| formula | symmetry | case | observed | functional | remark | result |
|---|---|---|---|---|---|---|
| Ta3Se | Pm-3n | - | - | WC | - | DOS near E_F (about ±0.2 eV) 0.514 states/eV per atom |
| K₄AcNp₃O₁₂ | Im3̄m | - | - | DFT (r2SCAN) | - | calculated band gap including spin-orbit coupling 0.06 eV |
| ordered Mo₂.₅W₀.₅Ru₂ | P4/mmm | - | - | r2SCAN+SOC | - | DOS near E_F (about ±0.2 eV) 1.222 states/eV per atom |
| ReIr | P6̄m2 | - | - | DFT (r2SCAN) | - | atomic volume 14.3 Å³/atom |
| MnPd₃Ge₂ | Pnma | - | - | DFT (r2SCAN) | - | Mn atomic magnetic moment μ(Mn) 3.97 Bohr magnetons |
| ordered Mg₀.₅Hg₀.₅Te(110) | I4̄2d | 9.1 Å thick film | - | HISS | - | calculated minimum direct band gap 2.503 eV |
| V5CrAl2 | I4/mmm | - | - | DFT (r2SCAN) | - | net spin moment 0.00 μ_B/atom |
| SrYGe₃ | Cmcm | - | - | DFT (r2SCAN) | - | average atomic basin volume of strontium from Bader analysis 19.8 Å^3; average atomic basin volume of yttrium from Bader analysis 17.2 Å^3; average atomic basin volume of germanium from Bader analysis 28.6 Å^3 |
| RbSmO₂ | R3̄m | Sm vacancy (VSm) | - | r2SCAN with HSE06 band edges | - | number of unpaired non-4f electrons (q = +1) 0.00; number of unpaired non-4f electrons (q = 0) 1; number of unpaired non-4f electrons (q = -1) 0.00; number of unpaired non-4f electrons (q = -2) 1; number of unpaired non-4f electrons (q = -3) 0.00 |
| Lu4Zr2MnCo9Si2 | P-3m1 | double counting: fixed, bands: pbesol, kelvin: 600 | - | PBEsol+DMFT at 600 K with a fixed double counting, paramagnetic | - | calculated paramagnetic-phase band gap from dynamical mean-field theory 0.0 eV; mass enhancement m*/m from DFT+DMFT 1.61; DMFT-calculated electronic heat capacity coefficient per f.u. 70.0 mJ/(mol K²); long-time local moment from DMFT 1.48 Bohr magnetons; instantaneous local moment from dynamical mean-field theory 2.49 Bohr magnetons |
| SrLaGa₃ | Cmcm | - | - | DFT (r2SCAN) | - | ε″ (interband, 0.5 eV) 18; ε″ (interband, 0.75 eV) 21; ε″ (interband, 1 eV) 23; ε″ (interband, 1.25 eV) 20; ε″ (interband, 1.5 eV) 18; ε″ (interband, 2 eV) 19 |
| HgGa₄As₄S | R3m | - | - | GW (G0W0@r2SCAN) | - | calculated smallest direct gap 1.09 eV; quasi-particle pole strength at the valence band top 0.76; QP renormalization factor Z_CBM 0.77; calculated band gap including spin-orbit coupling 1.00 eV; calculated E_g^dir (with SOC) 1.00 eV |
| rhombohedral bismuth ferrite | R3c | - | ordered moment 3.75 μB (R3c, for Fe); BiFeO3 (rhombohedral R3c): saturation magnetisation 0.0149 T (film, 298 K, weak ferromagnetism, maximum field 30 kOe, substrate contribution subtracted, magnetic hysteresis loop) | hybrid DFT (HSE06) | - | largest local moment 3.93 Bohr magnetons; saturation magnetization 0.00 T; E(lowest non-FM order) − E(FM) -188 meV per magnetic atom |
| Ni₆In₅Sn | R32 | - | - | DFT (r2SCAN) | - | DOS near E_F (about ±0.4 eV) 0.508 states/eV per atom |
| Cu₆SnWSe₈ | F4̄3m | Mg-for-Cu substitution (MgCu), at the allowed chemical potentials that minimize its formation energy | - | r2SCAN with HSE06 band edges | further charges may be stable | formation energy with the Fermi level at midgap 0.78 eV |
| CaMgAgAu | F4̄3m | - | - | DFT (r2SCAN) | - | DOS at E_F with SOC 0.40 per eV per atom |
| Ba₂ZnTeO₆ | Fm3̄m | - | - | DFT (r2SCAN) | - | square root of the 1D mean-square displacement of Ba at 0 K 3.4 pm; square root of the 1D mean-square displacement of Ba at 300 K 7.3 pm |
| alpha-trisodium phosphate | P4̄2₁c | - | - | DFT (r2SCAN) | - | root-mean-square displacement of Na along one axis at 298 K 0.124 Å; root-mean-square displacement of P along one axis at 298 K 0.081 Å; root-mean-square displacement of O along one axis at 298 K 0.113 Å |
| Cu2HgSiSe3S | Cm | - | - | DFT (r2SCAN) | - | stiffness matrix element C46 -0.7 GPa |
| Ga₂AlInAs₃Sb | Cm | -1% isotropic strain within the (100) plane | - | DFT (r2SCAN) | - | a-axis length 8.331 Å; unit-cell parameter b 8.261 Å; c-axis lattice parameter 7.126 Å; calculated density 5.167 g/cm³; average nearest-neighbour interatomic distance 2.490 Å; shortest Al nearest-neighbour distance 2.440 Å |
| fcc Au(111) on a cubic Rb₂Se(111) substrate | - | - | - | r2SCAN+rVV10 | this method failed a lab check: work of separation | work of interfacial separation 0.458 J/m2 |
| La₃NiInS₇ | P6₃ | - | - | DFT (r2SCAN) | - | n-type DOS effective mass 8.6 m_0; CB effective density of states at 300 K 6.3e+20 cm⁻³; splitting between the lowest CB and the next like-spin CB 0.00 eV; hole effective mass m_h* 3.4 m_0; hole density-of-states effective mass 10 m_0; effective density of states in the valence band at 300 K 7.9e+20 cm⁻³ |
| K₂Na₂SeTe | P4mm | - | - | DFT (r2SCAN) | - | calculated density 2.875 g/cm³; average nearest-neighbour interatomic distance 3.127 Å; a-axis length 4.887 Å; c-axis lattice parameter 7.998 Å; mean K-site bond distance (CN = 9) 3.641 Å |
| HfZr2NiAg2Al3 | Amm2 | - | - | DFT (r2SCAN) | - | atomic volume 17.6 Å³/atom |